C1 N3 Ti4 (space group P2/c) by r²SCAN => unit cell volume (16 atoms) 154.2 Å³